First-principles data

formula  symmetry  theory  result
Al4PAs2Sb  Cmmm  PET-OMat-S (machine-learned potential)  cell volume V (16 atoms) 308.3 Å³; volume per atom 19.27 Å³
KSbO3-type potassium bismuthate  -  r2SCAN  unit cell volume (60 atoms) 1012 Å³
PbZnInF$_{7}$  P1  HSE06  unit cell volume 143.2 Å³; number of formula units Z 1
IrCoAl$_{4}$  Cmmm  MACE-MPA-0 (machine-learned potential)  unit cell volume (12 atoms) 191.9 Å³
V6BeSi  Pm-3  PBE  unit cell volume 101.4 Å³; number of atoms in the cell 8
Ge$_{2}$Hg$_{2}$S$_{3}$Te  Cm  PBEsol  conventional cell volume 358.8 Å³; number of formula units Z 2
Eu2Os2Si2B  C2/m  r2SCAN  unit cell volume 262.5 Å³; number of atoms in the cell 14
Hf2C  R-3m  MACE-MPA-0 (machine-learned potential)  unit cell volume (hexagonal axes, Z = 3) 146.4 Å³